We ran DFT (r2SCAN) on the lithium magnesium uranium sulfide Li3Mg2US6 (C2/m, #12) and found that its unit cell volume is 442.6 Å³ and its number of atoms in the cell is 24.
We ran DFT (PBE) on the rubidium gold indium bromide Rb2AuInBr6 (Fm-3m, #225) and found that its unit cell volume is 1368 Å³, its number of formula units Z is 4 and its volume per atom is 34.20 Å³.